Formula & Space group & System & Functional & Remark & Result & expt. \\
\hline
monoclinic La$_{2}$RhZnIn & No. 11 & - & r2SCAN & - & La 5d partial density of states at the Fermi level per eV per La atom 0.55; La 4f partial density of states at the Fermi level per eV per La atom 0.068; Rh 4d partial density of states at the Fermi level per eV per Rh atom 0.23; Zn 3d partial density of states at the Fermi level per eV per Zn atom 0.009; In 5s partial density of states at the Fermi level per eV per In atom 0.013; In 5p partial density of states at the Fermi level per eV per In atom 0.52 & - \\
monoclinic KSrTiBr$_{6}$ & No. 9 & - & r2SCAN+U+rVV10 shifted to the HSE06 gap & - & index of refraction along c at a wavelength of 589 nm 1.92; refractive index n along [010] at λ = 589 nm 1.95; n$_{a}$(589 nm) 1.96 & - \\
rhombohedral Ba$_{6}$SrZr(BO$_{3}$)$_{6}$ & No. 148 & electrons & r2SCAN + spin-orbit coupling & The electrons are so heavy that they may hop rather than move in bands, which the calculation assumes & Seebeck coefficient at 900 K and a carrier concentration of 1e+18 cm⁻³ -799 μV K⁻¹; Seebeck coefficient at 900 K and a carrier concentration of 1e+19 cm⁻³ -601 μV K⁻¹; Seebeck coefficient at 900 K and a carrier concentration of 1e+20 cm⁻³ -402 μV K⁻¹; Seebeck coefficient at 900 K and a carrier concentration of 1e+21 cm⁻³ -200 μV K⁻¹ & - \\
Sc2TaNbC4 & P2/m & - & r2SCAN & - & d$_{NN}$(Ta–C) 2.22 Å; d$_{NN}$(Nb–C) 2.23 Å; d$_{NN}$(Sc–C) 2.32 Å & - \\
Zn3Al2Te6 & R3 & - & r2SCAN and r2SCAN+rVV10 & - & maximum Pockels coefficient r$_{max}$ 3.88 pm/V; maximum n³r 80.2 pm/V; maximum electro-optic figure of merit n³r/ε (ε along the field) 7.78 pm/V & - \\
triclinic CeHf$_{3}$O$_{8}$ & No. 1 & - & r2SCAN & - & hole Fröhlich coupling constant 3.7 & - \\
rhombohedral K$_{2}$PtTe$_{3}$O$_{12}$ & No. 166 & - & r2SCAN & - & theoretical direct band gap with SOC 1.56 eV & - \\
monoclinic Cr$_{4}$Mn$_{2}$Al$_{3}$C$_{3}$ & No. 15 & - & r2SCAN & - & magnetic moment 0.00 μB/atom & - \\
orthorhombic BOF (boron oxyfluoride) & No. 62 & (011) face & r2SCAN & - & surface energy σ 0.06 J/m2 & - \\
orthorhombic Tl$_{2}$B$_{2}$S$_{5}$ & No. 63 & - & r2SCAN+rVV10 & - & electric field gradient (EFG) V$_{zz}$ at thallium nuclei 3.63 ×10²¹ V/m²; quadrupole asymmetry parameter for thallium 0.07; electric field gradient (EFG) V$_{zz}$ at boron nuclei 2.16 ×10²¹ V/m²; quadrupole asymmetry parameter for boron 0.44; B quadrupolar coupling constant C$_{Q}$ (absolute value) 2.12 MHz; highest NQR transition frequency for B 1.10 MHz & - \\
orthorhombic Cs$_{2}$LiMnO$_{4}$ & No. 36 & - & HSE06 & - & theoretical energy gap 3.69 eV & - \\
tetragonal FeRhIr$_{2}$ & No. 123 & - & r2SCAN & - & electric field gradient (EFG) V$_{zz}$ at iron nuclei -1.78 ×10²¹ V/m²; quadrupole asymmetry parameter for iron 0.00; electric field gradient (EFG) V$_{zz}$ at rhodium nuclei -1.28 ×10²¹ V/m²; quadrupole asymmetry parameter for rhodium 0.00 & - \\
orthorhombic TiO(IO$_{3}$)$_{2}$ & No. 36 & - & r2SCAN & signs depend on the cell's orientation & NLO coefficient d33 -21.0 pm/V; NLO coefficient d31 -2.14 pm/V; NLO coefficient d32 -0.94 pm/V & - \\
K2Mn3V2O8(CO3) & P63/m & - & r2SCAN+U & - & maximum phonon frequency 1487 cm^-1; highest Γ-point LO phonon wavenumber 1461 cm^-1; first moment of the normalized phonon density of states 393 cm^-1; Debye temperature θ$_{D}$ from the average phonon frequency 754 K; largest phonon band gap 345 cm^-1; zero-point vibrational energy (ZPVE) 73.1 meV/atom & - \\
tetragonal Ta$_{9}$O$_{21}$(PO$_{4}$) & No. 82 & - & r2SCAN+rVV10 & - & E$_{form}$ -3.07 eV per atom & - \\
PuNi3-type ThFe$_{3}$ & No. 166 & - & r2SCAN + spin-orbit coupling & - & hardness parameter κ 0.95; upper bound on (BH)_max 269 kJ/m³; spin magnetization 1.16 T & saturation moment per atom 1.03 μB (PuNi3 type, 0 K) \\
tetragonal LiAlTe$_{2}$ (lithium aluminum telluride) & No. 122 & Te-site vacancy, at the defect's most favorable μ limit & r2SCAN+rVV10 with HSE06 band edges & - & formation energy with the Fermi level at midgap 1.97 eV & - \\
tetragonal Zr$_{2}$NiZn & No. 123 & - & r2SCAN & - & magnetic moment 0.00 μB/atom & - \\
triclinic LiMn$_{2}$O$_{2}$(SO$_{4}$)$_{2}$ & No. 1 & - & r2SCAN+U & - & energy above hull (E$_{hull}$) 76 meV/atom; calculated density 3.29 g/cm3 & - \\
tetragonal HgCdTe$_{2}$ & No. 115 & F substitutional on Te & r2SCAN+rVV10 with HSE06 band edges & further charges may be stable & transition level (+/-) above E$_{v}$ 0.68 eV; transition level (+/-) below E$_{c}$ 0.04 eV & - \\
orthorhombic LaFe$_{2}$SiC & No. 63 & - & r2SCAN & - & La 5d partial density of states at the Fermi level per eV per La atom 0.30; La 4f partial density of states at the Fermi level per eV per La atom 0.045; Fe 3d partial density of states at the Fermi level per eV per Fe atom 0.56; Si 3p partial density of states at the Fermi level per eV per Si atom 0.22; C 2p partial density of states at the Fermi level per eV per C atom 0.15 & - \\
trigonal LaCrP$_{2}$O$_{8}$ & No. 147 & neutral Cr on the P site, supercell of 36 atoms & PBEsol & - & net spin magnetic moment per cell 10 μB; maximum atom-resolved spin moment 2.407 μB & - \\
monoclinic Ba$_{6}$Bi$_{3}$As & No. 14 & - & r2SCAN+rVV10 & - & energy above hull (E$_{hull}$) 62 meV/atom; E$_{coh}$ 3.57 eV per atom; calculated density 5.38 g/cm3; SOC-corrected formation energy -1.157 eV per atom & - \\
TlPb2Se3 & Immm & - & G₀W₀@r2SCAN & - & quasiparticle band narrowing at the Fermi energy (G₀W₀ on top of r²SCAN) -3 %; G0W0 occupied bandwidth (r2SCAN starting point) 6.28 eV; Z(E$_{F}$) from r2SCAN-based G0W0 0.701 & - \\